Calculated properties

Task: estimate the r2SCAN meta-GGA result for tetragonal K3O4Cl (space group I4/mmm).
Answer: volume 21 Å³/atom

Q: What does r2SCAN, against HSE06's band edges give for Ti on Te's site in SrTe3O8 (space group P42/m)?
A: The acceptor CTL w.r.t. VBM is 0.91 eV.

Q: What does r2SCAN meta-GGA give for Sr3TeO6 (space group R-3)?
A: The calculated lowest direct bandgap including spin-orbit interaction is 3.60 eV.

Q: What does r2SCAN+U give for FeTi2O5 (space group C2/c)?
A: The average on-site harmonic force constant for iron is 151 N/m, the average on-site harmonic force constant for titanium is 342 N/m and the average on-site harmonic force constant for oxygen is 200 N/m.

Q: What does r2SCAN meta-GGA give for orthorhombic Gd3AlO6 (space group Cmc21) (temperature: 300 K)?
A: The phonon frequency below which 50% of the heat is carried for a grain size of 100 nm is 65 1/cm and the phonon frequency below which 90% of the heat is carried for a grain size of 100 nm is 291 1/cm.

Q: What does r2SCAN+rVV10 with HSE06 band edges give for a tetragonal SrTiN2(001)/brownmillerite Ba2In2O5(100) junction?
A: The ΔE_v (SrTiN2 relative to Ba2In2O5) is 1.19 eV and the ΔE_c (SrTiN2 relative to Ba2In2O5) is 0.926 eV.

Q: What does HSE06 hybrid DFT give for Mg2Cd5STe6 (space group R3m) (+2.4% biaxial strain in the (0001) plane)?
A: The minimum optical phonon frequency ω_min at the Γ point (imaginary modes negative) is 18.35 1/cm.

Q: What does r2SCAN meta-GGA give for tetragonal MgAgAu14 (space group P4/mmm)?
A: The average Bader volume per Mg atom is 5.6 Å3, the average Bader volume per Ag atom is 15.0 Å3 and the average Bader volume per Au atom is 18.5 Å3.

Q: What does r2SCAN meta-GGA give for orthorhombic KCdP3 (space group P212121)?
A: The total magnetic moment per atom is 0.0 Bohr magnetons per atom.

Q: What does r2SCAN + spin-orbit coupling give for electron carriers in orthorhombic AuAsTe (space group Pca21) (remark: The undoped crystal's own electrons and holes change the coefficient by 10 μV/K or more up to 10¹⁸ per cm³ at 600 K and up to 10¹⁹ at 900 K, and the second set's often at heavier doping and lower temperature too. Those values hang on the gap, and on giving electrons and holes the same relaxation time. r2SCAN usually makes a gap too narrow. HSE06 gives these bands a gap of 0.72 eV)?
A: The maximum power factor per unit relaxation time (PF/τ) for Seebeck magnitudes ≥ 100 μV/K at 300 K is 6.4 ×10¹⁰ W/(m K² s) and the maximum power factor per unit relaxation time (PF/τ) for Seebeck magnitudes ≥ 100 μV/K at 600 K is 36 ×10¹⁰ W/(m K² s).

Task: estimate the r2SCAN+U result for Na2BaCoV2O8 (space group P-3).
Answer: single-crystal elastic constant C11 130 GPa, single-crystal elastic constant C12 67.7 GPa, single-crystal elastic constant C13 45.6 GPa, single-crystal elastic constant C33 135 GPa, single-crystal elastic constant C44 32.4 GPa and single-crystal elastic constant C14 -6.0 GPa

Task: estimate the r2SCAN meta-GGA result for tetragonal NbW5Mo4 (space group P4/mmm).
Answer: V_zz(Nb) 2.15 ×10²¹ V/m², Nb-site field-gradient asymmetry parameter 0.00, magnitude of the Nb quadrupole coupling constant 16.7 MHz and highest NQR transition frequency for Nb 2.78 MHz

Task: estimate the r2SCAN with HSE06 band edges result for Sr on Ag's site in AgBi2InS5 (space group Cmc21).
Answer: (+/0) donor level above the valence band 1.85 eV and (+/0) donor level below the conduction band 0.01 eV

Q: What does r2SCAN meta-GGA give for rhombohedral Ba3Pt8Cu (space group R3m)?
A: The small-sphere absorption in water over the 400–700 nm range is 18 μm²/μm³ and the small-sphere absorption in water over the 700–1350 nm range is 5.5 μm²/μm³.

Task: estimate the r2SCAN+rVV10 result for AlS (space group R-3m).
Answer: formation enthalpy -1.0 eV/atom

Q: What does r2SCAN meta-GGA give for cubic Nb6RhAl (space group Pm-3)?
A: The L* is 84, the CIE a* is 2, the b* (CIELAB color) is 1 and the metric chroma C*_ab is 2.

Q: What does N12 give for orthorhombic Zr2Zn3Ge (space group Pmm2)?
A: The volume is 17 Å³/atom.

Q: What does DFT (PBEsol) give for orthorhombic MgCaZn3Te5 (space group Imm2)?
A: The formation enthalpy is -0.6 eV/atom.

Task: estimate the vdW-DF-cx result for a 2D sheet of monoclinic tin(II) monofluorophosphate (space group P21/c) (2-layer stack).
Answer: energy of cleavage 0.5 J/m²

Task: estimate the r2SCAN+U result for AgV2(PO4)(P2O7) (space group C2/c).
Answer: V_zz(Ag) 7.27 ×10²¹ V/m², Ag-site field-gradient asymmetry parameter 0.89, V_zz(V) -7.32 ×10²¹ V/m², V-site field-gradient asymmetry parameter 0.43, magnitude of the V quadrupole coupling constant 9.21 MHz and highest NQR transition frequency for V 1.94 MHz

Task: estimate the optB88-vdW result for tetragonal Ag5Al2 (space group I4/mmm) (P = 2.5 GPa).
Answer: density of states within about 0.2 eV of the Fermi energy 0.234 states/eV per atom

Task: estimate the r2SCAN meta-GGA result for tetragonal Hf4TaZn3 (space group P4/mmm).
Answer: formation enthalpy -0.2 eV/atom

Task: estimate the HSE06 with spin-orbit coupling result for C4N5S3 (space group P21/c).
Answer: calculated E_gap 0.6 eV

Q: What does an optimally tuned hybrid (PBE-based, with a spin-orbit correction) give for monoclinic ZnBeSi2N4 (space group Pc)?
A: The calculated energy difference ΔE_g between the smallest direct and fundamental band gaps using the optimally tuned (OT) hybrid is 0.09 eV.

Q: What does r2SCAN meta-GGA give for v_Se× in cubic Cu3FeSe4 (space group P-43m) (32 atoms/cell)?
A: The density of states within about 0.4 eV of the Fermi energy is 0.461 states/eV per atom, the spin polarization ratio near the Fermi energy is 60.37 %, the total spin magnetic moment of the cell is 12.02 μB and the largest on-site spin moment is 3.154 μB.

Q: What does r2SCAN+rVV10 give for amorphous Sb48Te35Se17 (remark: a learned potential made the glass)?
A: The harmonic c_V at 500 K is 0.212 J g⁻¹ K⁻¹ and the harmonic c_V at 600 K is 0.213 J g⁻¹ K⁻¹.

Q: What does PBE0 give for monoclinic nickel gallium sulfide (space group C2/m) (-3% uniaxial strain parallel to [010])?
A: The total magnetic moment per atom is 0.0 Bohr magnetons per atom.

Q: What does r2SCAN+rVV10 give for orthorhombic GdPd (space group Cmcm)?
A: The m_spin(Gd) is 7.13 μB.

Q: What does r2SCAN meta-GGA give for Ag_i in melt-quenched amorphous Al2MgO4 (site-averaged, E_F at VBM, μ_Ag from fcc Ag) (remark: the same calculation in HSE06 failed its lab check; a learned potential made the glass)?
A: The defect formation energy (q = +2) is 0.26 eV, the defect formation energy (q = +1) is -0.03 eV, the defect formation energy (q = 0) is 3.27 eV and the defect formation energy (q = -1) is 6.39 eV.

Q: What does r2SCAN meta-GGA give for Y2PtCu (space group Pmc21)?
A: The L* is 75, the CIE a* is 4, the b* (CIELAB color) is 7 and the metric chroma C*_ab is 8.

Q: What does r2SCAN meta-GGA give for hexagonal EuZnSi (space group P63/mmc)?
A: The maximum on-site magnetic moment is 6.80 μB, the net magnetization is 1.24 T, the absolute value of the spin polarization at E_F is 93 % and the energy of the lowest non-ferromagnetic order relative to the ferromagnetic state is 37 meV per magnetic atom.

Task: estimate the r2SCAN shifted to the HSE06 gap result for full-Heusler Fe2VAl.
Answer: α at 589 nm (direct transitions only) 17 per μm and ideal solar cell efficiency η (thickness L = 0.5 μm, direct absorption) 18.6 %